First-principles data

With r²SCAN+rVV10, we obtain for CaPbCl4 (I41/amd, #141) a formation energy of -2.1 eV per atom.
With r2SCAN, we obtain for Li2Pd2Sn (R-3m, #166) a formation energy of -0.6 eV per atom.
With optB86b-vdW, we obtain for BaPdP (P-6m2, #187) a formation energy of -1.0 eV per atom.
Calculations on L21 Fe2VAl with PBE yield a formation energy of -0.4 eV per atom.